First-principles data

Within r2SCAN+rVV10, orthorhombic BaDyCuTe$_3$ (#63) (for T = 300 K) is found to have a third-order force as a percentage of the second-order force for classical thermal displacements of 21, a percent of heat-carrying phonon scattering due to four-phonon processes of 12 and a percentage contribution of tunneling to thermal conductivity of 8. tetragonal PrCdAsO (#129) was studied in DFT-HSE06 (remark: 4f levels left out), where its calculated direct band gap equals 1.71 eV. Within r2SCAN+U (on a learned potential's structures, which DFT didn't relax again where its forces were small, with any size correction from that potential's own relaxations), NaCuZr2F11 (P-1) (remark: here with no correction for the supercell's size) is found to have a migration barrier E$_m$ for 3D F diffusion by the vacancy mechanism of 1.136 eV. F-43m BP(110) on Pnma LaScO3(001), fit 2 was studied in r2SCAN+rVV10, where its work of separation per unit area equals 2.27 J/m^2, its d$_{min}$ (film–substrate) equals 1.47 angstrom and its interface dipole (ID) equals 3.23 eV. TbCu2Si2 (I4/mmm) was studied in DFT-r2SCAN, where its Tb 5d PDOS at E$_F$ (states/eV/Tb atom) equals 0.38, its Cu 3d PDOS at E$_F$ (states/eV/Cu atom) equals 0.083 and its Si 3p PDOS at E$_F$ (states/eV/Si atom) equals 0.23. cubic Ru$_2$ZrSi (#225) was studied in HSE06+SOC, where its intrinsic carrier density at 600 K equals 1.9e+16 per cm³ and its intrinsic carrier density at 900 K equals 6.4e+17 per cm³. Sc2PdAl8 (P4/mmm) was studied in DFT-r2SCAN, where its Drude plasma energy ħΩ_p equals 4.90 eV, its RMS Fermi velocity equals 7.42 ×10⁵ m/s, its figure of merit ρ$_{0λ}$ equals 15.9 ×10⁻¹⁶ Ω m², its plasma frequency along the direction where it is lowest equals 3.19 eV, its largest principal plasma frequency equals 5.56 eV and its product of bulk resistivity and mean free path (ρ$_{0λ}$) along the optimal axis equals 12.8 ×10⁻¹⁶ Ω m². nevskite (BiSe) was studied in r2SCAN+SOC (remark: The undoped crystal's own electrons and holes change the coefficient by 10 μV/K or more up to 10²⁰ per cm³ at 300 K, up to 10²⁰ at 600 K and up to 10²¹ at 900 K, and the second set's often at heavier doping and lower temperature too. Those values, of which some even have their sign reversed, hang on the overlap, and on giving electrons and holes the same relaxation time. r2SCAN can close a real gap. HSE06 gives these bands no gap), where its undoped electrical conductivity over relaxation time along the a axis at room temperature equals 10 ×10¹⁸ per Ω m s, its undoped electrical conductivity over relaxation time along the a axis at 600 K equals 17 ×10¹⁸ per Ω m s, its undoped electrical conductivity over relaxation time along the a axis at 900 K equals 23 ×10¹⁸ per Ω m s, its conductivity-to-relaxation-time ratio (undoped, c direction, 300 K) equals 0.93 ×10¹⁸ per Ω m s, its conductivity-to-relaxation-time ratio (undoped, c direction, 600 K) equals 1.6 ×10¹⁸ per Ω m s and its conductivity-to-relaxation-time ratio (undoped, c direction, 900 K) equals 3.2 ×10¹⁸ per Ω m s.